Computed values

compound, space group, system, theory, remark, specific surface energy [J/m2]
LaI2Cl, Cmcm, (021) facet, r²SCAN+rVV10, -, 0.12
Ti4MnAl3, P4/mmm, (100) surface, DFT (PBEsol), -, 1.96
NaAgC2, P4/mmm, "(110) facet, 13.1 Å film", PBEsol+D3(BJ), doubtful: it includes the strain energy of another functional's geometry, 0.36
Ni3Mn3V4O16, C2, (100) facet, r²SCAN+U, -, 1.27
D03 Fe3Ge, -, (331) facet, r2SCAN meta-GGA, perhaps lowered by a distortion, 1.67
Ni5O4(AsO4)2, C2/m, (130) surface, r2SCAN meta-GGA, -, 1.22
MgSc3Ir2, P4/mmm, "(110) surface, 6.6 Å film", HSE06 hybrid DFT, doubtful: it includes the strain energy of another functional's geometry, 1.54
RbAu, Pm-3m, (211) surface, r2SCAN meta-GGA, perhaps lowered by a distortion, 0.20
Ca2ScNbO6, P21/c, (010) surface, r2SCAN meta-GGA, -, 1.33
Sc4RhIn, F-43m, (110) facet, r2SCAN meta-GGA, -, 1.36
MnMoN2, Pbcm, (001) facet, r2SCAN meta-GGA, -, 1.78
PtSnO4, P2/m, (101) facet, r2SCAN meta-GGA, -, 1.27
Mn8Ni9Al18Bi, C2/m, (010) facet, r2SCAN meta-GGA, -, 1.44
Na4CoO4, P-1, "(101) facet, Na termination above NaO", r²SCAN+U, -, 0.56
Ti2NbIn, Fm-3m, "(110) facet, 4.6 Å film", r2SCAN meta-GGA, -, 1.79
YScIrZn, F-43m, "(110) facet, 9.5 Å film", HSE06 hybrid DFT, doubtful: it includes the strain energy of another functional's geometry, 1.20
Ti2Sn, P63/mmc, "(10-10) surface, ending in half a plane of Ti over TiSn", r2SCAN meta-GGA, -, 1.75
wurtzite beryllium telluride, P63mc, (11-20) facet, r2SCAN meta-GGA, -, 0.40
Fe6CuAlC, F-43m, (311) facet, r2SCAN meta-GGA, -, 2.16
ilmenite sodium niobate, -, (10-17) facet, r2SCAN meta-GGA, -, 0.56